Calculated properties

At the DFT (LDA) level, trigonal AsSeCl in P3m1, trigonal shows a cell volume of 67.68 Å³ and a number of atoms in the cell of 3.
According to DFT-r2SCAN, trigonal Sc2O2Se in P-3m1, trigonal has a unit cell volume of 71.59 Å³, a number of formula units Z of 1 and a volume per atom of 14.32 Å³.
At the DFT-r2SCAN level, orthorhombic intermetallic Y3Cu2Ga in Cmcm, orthorhombic shows a unit-cell volume of 535.4 Å³ and a number of formula units Z of 4.
According to DFT-HSE06, orthorhombic intermetallic La2Cu2In in Immm, orthorhombic has a cell volume (10 atoms) of 242.9 Å³ and a volume per atom of 24.29 Å³.
According to MACE-MPA-0 (machine-learned potential), monoclinic intermetallic Fe2PtCo5Ni in Cm, monoclinic has a unit cell volume of 213.1 Å³ and a number of formula units Z of 2.
At the MACE-MPA-0 (machine-learned potential) level, orthorhombic indium gallium phosphide (InGa2P3) in Imm2, orthorhombic shows a unit cell volume of 273.1 Å³ and a number of formula units Z of 2.
According to DFT-PBEsol, NbRuPdCu in Pmmm has a volume of the unit cell (4 atoms) of 56.09 Å³.
At the HISS level, GeTe2 in Pbcn shows a cell volume (Z = 4) of 370.0 Å³.